DFT (r2SCAN) gives K4LiCuAsBi in Cm, No. 8 a unit-cell volume (Z = 2) of 514.5 Å³.